Calculated properties

Within DFT-PBE, TaIr2Ag [Fm-3m] is found to have a unit cell volume (16 atoms) of 255.5 Å³. trigonal ordered ZrSe<sub>0.5</sub>Te<sub>1.5</sub> [P3m1] was studied in rev-vdW-DF2, where its unit cell volume equals 174.5 Å³, its number of atoms in the cell equals 6 and its volume per atom equals 29.09 Å³. Within DFT-PBEsol, MgCdSi2Sb2As2 [C2] is found to have a unit cell volume of 423.1 Å³ and a number of atoms in the cell of 16. tetragonal nickel disilicide [I4/mmm] was studied in DFT-PBEsol, where its unit cell volume equals 74.76 Å³, its number of atoms in the cell equals 6 and its volume per atom equals 12.46 Å³. Within r²SCAN+rVV10, Mg4Te3Se [P-4m2] is found to have a unit cell volume of 251.1 Å³ and a number of atoms in the cell of 8. Within DFT-PBEsol, cubic Al<sub>2</sub>Fe<sub>6</sub>O [Fm-3m] is found to have a unit cell volume (Z = 4) of 382.9 Å³. monoclinic Ba<sub>2</sub>MgO<sub>3</sub> [C2/c] was studied in MACE-MPA-0 (machine-learned potential), where its unit cell volume (Z = 8) equals 888.9 Å³. Li2Pd13 [P-1] was studied in DFT (r2SCAN), where its unit cell volume equals 219.8 Å³ and its number of formula units Z equals 1. Within DFT (r2SCAN), LuMg2 [Fd-3m] is found to have a unit cell volume of 593.0 Å³, a number of atoms in the cell of 24 and a volume per atom of 24.71 Å³. Within DFT-PBEsol, orthorhombic AlLaSe<sub>2</sub> [Pmc2<sub>1</sub>] is found to have a unit cell volume (Z = 2) of 191.0 Å³. Tl2SnAs2S6 [P-3] was studied in rev-vdW-DF2, where its unit cell volume (Z = 1) equals 282.3 Å³ and its volume per atom equals 25.66 Å³. Within DFT (LDA), cubic AuInZr [F-43m] is found to have a unit cell volume of 257.1 Å³ and a number of atoms in the cell of 12. Within vdW-DF-cx, B2 YRh [Pm-3m] is found to have a unit cell volume (2 atoms) of 38.64 Å³. Mg3RhAg2 [P-3m1] was studied in MACE-MPA-0 (machine-learned potential), where its unit cell volume equals 206.4 Å³, its number of formula units Z equals 2 and its volume per atom equals 17.20 Å³. monoclinic CHfMgNb [P2/m] was studied in hybrid DFT (HSE06), where its unit cell volume equals 135.3 Å³ and its number of atoms in the cell equals 8. Within r²SCAN+rVV10, rhombohedral Br<sub>6</sub>Na<sub>2</sub>SbTl [R3] is found to have a unit cell volume (hexagonal axes) of 973.5 Å³ and a number of atoms in the cell of 30. trigonal Ag<sub>6</sub>Na<sub>8</sub>Ni<sub>2</sub>O<sub>9</sub> [P-3] was studied in PBE+U, where its unit cell volume equals 363.5 Å³, its number of atoms in the cell equals 25 and its volume per atom equals 14.54 Å³. Within DFT (r2SCAN), Ba2HfTiO6 [P4mm] is found to have a unit cell volume of 138.0 Å³ and a number of atoms in the cell of 10. triclinic CaGe<sub>2</sub>O<sub>5</sub> [P-1] was studied in DFT (r2SCAN), where its unit cell volume (16 atoms) equals 182.7 Å³. Within DFT-PBEsol, hexagonal PdScSi [P6<sub>3</sub>/mmc] is found to have a unit cell volume of 96.23 Å³, a number of atoms in the cell of 6 and a volume per atom of 16.04 Å³. Within MS2, cubic GeTi [F-43m] is found to have a unit cell volume (Z = 4) of 196.7 Å³ and a volume per atom of 24.59 Å³. Rb2Zn3Te4 [C222] was studied in hybrid DFT (HSE06), where its unit cell volume (18 atoms) equals 598.5 Å³. Within DFT (r2SCAN), tetragonal PdPt<sub>5</sub> [P4/mmm] is found to have a unit cell volume (6 atoms) of 91.38 Å³. In2PSb [P3m1] was studied in DFT (r2SCAN), where its unit cell volume equals 363.9 Å³ and its number of formula units Z equals 3.